Calculated properties

Within r2SCAN+rVV10, AsPO4 [Pnma] is found to have a vibrational entropy (50 K) of 8.4 J/(mol K), a vibrational entropy (100 K) of 28.2 J/(mol K), a vibrational entropy (200 K) of 67.8 J/(mol K), a vibrational entropy (298 K) of 102.6 J/(mol K), a vibrational entropy (600 K) of 183.0 J/(mol K) and a vibrational entropy (1000 K) of 252.6 J/(mol K). B3C2Nb4 [Cmcm] was studied in r2SCAN meta-GGA, where its energy above hull equals 0.0 meV/atom, its cohesive energy equals 7.38 eV/atom, its states at Fermi level equals 0.18 per eV per atom, its unenhanced Sommerfeld coefficient equals 3.87 mJ/(mol K²) and its density equals 7.42 g/cm³. Within r2SCAN meta-GGA, Ag3O [P-31m] is found to have an isochoric heat capacity (50 K) of 39.2 J/(mol K), an isochoric heat capacity (100 K) of 67.2 J/(mol K), an isochoric heat capacity (200 K) of 87.2 J/(mol K), an isochoric heat capacity (298 K) of 93.6 J/(mol K), an isochoric heat capacity (600 K) of 98.0 J/(mol K) and an isochoric heat capacity (1000 K) of 99.2 J/(mol K). AsTa3 [I-4] was studied in r2SCAN meta-GGA, where its energy above hull equals 19 meV/atom, its cohesive energy equals 7.07 eV/atom, its states at Fermi level equals 0.48 per eV per atom, its unenhanced Sommerfeld coefficient equals 4.52 mJ/(mol K²), its density equals 14.98 g/cm³ and its formation energy with spin-orbit coupling equals -0.400 eV/atom. AgO6RuSr2 [R3] was studied in r2SCAN meta-GGA, where its isochoric heat capacity (50 K) equals 52 J/(mol K), its isochoric heat capacity (100 K) equals 111 J/(mol K), its isochoric heat capacity (200 K) equals 179 J/(mol K), its isochoric heat capacity (298 K) equals 210 J/(mol K), its isochoric heat capacity (600 K) equals 238 J/(mol K) and its isochoric heat capacity (1000 K) equals 245 J/(mol K). LaMgPd [Pnma] was studied in r2SCAN meta-GGA, where its energy above hull equals 12 meV/atom, its cohesive energy equals 3.89 eV/atom, its states at Fermi level equals 0.70 per eV per atom, its unenhanced Sommerfeld coefficient equals 4.98 mJ/(mol K²) and its density equals 6.24 g/cm³. Within r2SCAN+rVV10, BaBi2Pt [Cmcm] is found to have an energy above hull of 0.0 meV/atom, a cohesive energy of 4.12 eV/atom, a states at Fermi level of 0.35 per eV per atom, an unenhanced Sommerfeld coefficient of 3.28 mJ/(mol K²), a density of 10.2 g/cm³ and a formation energy with spin-orbit coupling of -0.706 eV/atom. HfSb2ScTi2 [I4mm] was studied in PBEsol+DMFT, where its electronic heat capacity coefficient γ equals 14.694 mJ/(mol K²). Within r2SCAN meta-GGA, CoPd5 [R32] is found to have an energy above hull of 43 meV/atom, a cohesive energy of 4.18 eV/atom, a states at Fermi level of 1.19 per eV per atom, an unenhanced Sommerfeld coefficient of 16.80 mJ/(mol K²) and a density of 11.24 g/cm³. Within r2SCAN meta-GGA, AlMg3Zn2 [Fd-3m] is found to have an energy above hull of 0.0 meV/atom, a cohesive energy of 2.04 eV/atom, a states at Fermi level of 0.28 per eV per atom, an unenhanced Sommerfeld coefficient of 3.90 mJ/(mol K²) and a density of 3.51 g/cm³. Within r2SCAN+rVV10, KGdS2 [R-3m] is found to have an isochoric heat capacity (50 K) of 27.6 J/(mol K), an isochoric heat capacity (100 K) of 62.4 J/(mol K), an isochoric heat capacity (200 K) of 87.2 J/(mol K), an isochoric heat capacity (298 K) of 93.6 J/(mol K), an isochoric heat capacity (600 K) of 98.4 J/(mol K) and an isochoric heat capacity (1000 K) of 99.2 J/(mol K). CdSiP2 [I-42d] was studied in PET-OMAD-S (machine-learned potential), where its mean linear thermal expansion coefficient at 300 K equals 2.106 10⁻⁶/K, its mean Grüneisen parameter at 300 K equals 0.303, its heat capacity at constant pressure at 300 K equals 85.64 J/(mol K) and its entropy at 298.15 K equals 109.36 J/(mol K). Experimentally, it has a linear thermal expansion coefficient of 0 10⁻⁶/K (along c, 300 to 570 K) and a standard entropy of 122.2 J/(mol K).